Simulation summary

optB88-vdW predicts that Cs2SeI4 in I4/mmm has a cell volume (14 atoms) of 717.9 Å³.

r2SCAN meta-GGA gives rhombohedral La3Ni2Pt7 in No. 166 a unit cell volume (hexagonal axes) of 664.9 Å³, a number of atoms in the cell of 36 and a volume per atom of 18.47 Å³.

r2SCAN+SOC gives tetragonal AlMo4Ti5 in No. 123 a unit-cell volume (Z = 1) of 158.5 Å³ and a volume per atom of 15.85 Å³.

r2SCAN+rVV10 predicts that triclinic C10H14CuN2O6Se in No. 2 has a unit cell volume (Z = 2) of 631.0 Å³.

PET-MAD-S 1.6 (machine-learned potential) predicts that Au3AsS3 in R3c has a volume of the conventional unit cell (hexagonal axes) of 930.6 Å³ and a number of atoms in the cell of 42.

r2SCAN+rVV10 gives HgPo in Fm-3m a volume of the conventional unit cell of 238.5 Å³ and a number of formula units Z of 4.

PET-MAD-S 1.6 (machine-learned potential) gives AlGa3As4 in Pm-3m a volume of the unit cell (8 atoms) of 149.8 Å³ and a volume per atom of 18.73 Å³.

r2SCAN meta-GGA gives monoclinic AuGaSTe in No. 9 a unit cell volume (Z = 4) of 420.3 Å³.

r2SCAN meta-GGA gives NaCu2 in Fd-3m a unit-cell volume of 364.2 Å³ and a number of atoms in the cell of 24.

vdW-DF2 gives rhombohedral AgF8H4Li3 in No. 166 a unit-cell volume (hexagonal axes) of 511.3 Å³ and a number of formula units Z of 3.

r2SCAN meta-GGA predicts that orthorhombic HfZr in No. 62 has a conventional cell volume of 183.5 Å³ and a number of formula units Z of 4.

r2SCAN meta-GGA predicts that USb2O6 in P-3m1 has a volume of the unit cell of 118.9 Å³ and a number of formula units Z of 1.